DFT results

r²SCAN gives tetragonal Zr₂₁S₈ [I4/m] a modulus of elasticity in shear of 57.0 GPa, a Young's modulus (Y) of 149 GPa, a Poisson's ratio σ of 0.30, a mass per unit volume of 6.28 g cm⁻³, a modulus of hydrostatic compression of 126 GPa and an elastic anisotropy index Aᵁ of 0.11.
r2SCAN+rVV10 predicts that a cubic C (110)/CaIn₂P₂ (0001) junction has a d_min (film–substrate) of 2.28 angstrom.
r²SCAN gives VNi4Ge [C2/m] a modulus of elasticity in shear of 74.6 GPa, a Young's modulus (Y) of 201 GPa, a Poisson's ratio σ of 0.35, a mass per unit volume of 8.83 g cm⁻³, a modulus of hydrostatic compression of 219 GPa and an elastic anisotropy index Aᵁ of 1.8.
r2SCAN+rVV10 gives trigonal Ca₂TeI₂ [P-3m1] an E_hull of 2 meV per atom, an E_coh per atom of 3.85 eV/atom, a mass per unit volume of 4.14 g cm⁻³ and a formation energy E_f calculated with spin–orbit coupling (SOC) of -1.863 eV/atom.
r²SCAN predicts that SmCu2Ge2 [I4/mmm] has an imaginary part of the interband dielectric function at 0.5 eV of 15, an imaginary part of the interband dielectric function at 0.75 eV of 16, an imaginary part of the interband dielectric function at 1 eV of 26, an imaginary part of the interband dielectric function at 1.25 eV of 28, an imaginary part of the interband dielectric function at 1.5 eV of 23 and an imaginary part of the interband dielectric function at 2 eV of 16.
r2SCAN+U+rVV10 predicts that monoclinic Ni(SO₄)₂ [C2/m] has a CBM effective mass of 10.00 m_e.
PET-OMat-S (machine-learned potential) gives a Cd_Co center in tetragonal Ta₂Co [I4/mcm] (1 in 8) a substitution energy of 2.91 eV.
r²SCAN predicts that BaPt2Al5 [Immm] has a Bader partial charge averaged over Ba sites of 1.21 e, a Bader partial charge averaged over Pt sites of -4.20 e and a Bader partial charge averaged over Al sites of 1.44 e.